CaLa3Se4 [Cmmm, no. 65] / r2SCAN meta-GGA / electronic DOS in a window of about ±0.2 eV centered on the Fermi energy 0.497 states/eV per atom / arithmetic mean of the Voigt and Reuss shear moduli 35.90 GPa / aggregate Young's modulus Y (VRH) 91.35 GPa / Poisson's ratio (Hill) 0.272 / longitudinal wave speed c_L in a polycrystal 4.468 km s⁻¹ / polycrystalline shear wave velocity 2.500 km s⁻¹
C6H18B10O2 [P-1, no. 2] / r2SCAN+rVV10 / closest C–H contact distance 1.09 angstrom / closest H–B contact distance 1.18 angstrom / closest C–O contact distance 1.21 angstrom / closest B–O contact distance 1.43 angstrom / C–C nearest-neighbor distance 1.50 angstrom
BaDy2MnO5 [Pnma, no. 62] / r2SCAN+U / Neel point ignoring 4f magnetism 2.3 K / mean-field ordering temperature excluding 4f moments 4.9 K / Weiss constant θ without 4f-electron moments -14 K / energy width of the spin-wave spectrum 0.79 meV
Tl3MnCl6 [P-1] / r2SCAN+U+rVV10 / electron density-of-states effective mass 1.0 m_0 / effective conduction band density of states (300 K) 2.6e+19 cm^-3 / gap to the next-higher conduction band in the same spin channel 0.02 eV / valence-band hole effective mass 1.9 m_0 / m_dh* 2.5 m_0 / 300 K effective density of valence-band states N_V 1e+20 cm^-3
Zr4C2PSe [P-6m2] / r2SCAN+SOC / calculated band gap E_g 0.00 eV
Li4HfRuO6 [C2, no. 5] / r2SCAN meta-GGA / principal component of the electric field gradient at the hafnium site 5.48 ×10²¹ V/m² / quadrupole asymmetry parameter for hafnium 0.61 / abs(C_Q) for Hf 447 MHz / highest Hf NQR frequency 91.9 MHz / principal component of the electric field gradient at the ruthenium site 20.8 ×10²¹ V/m² / quadrupole asymmetry parameter for ruthenium 0.16
In2TaBr8 [P-1, no. 2] / r2SCAN+rVV10 shifted to the HSE06 gap / refractive index (589 nm, 51° from c) 0.45 / refractive index at 589 nm in a direction 47° from the b axis 2.23 / refractive index at 589 nm for light polarized at 20° to a 2.40
CeCo2Br8 [C2/c, no. 15] / r2SCAN+U+rVV10 / convex hull distance ΔE_hull 104 meV atom⁻¹ / crystallographic density D_x 4.32 g/cm^3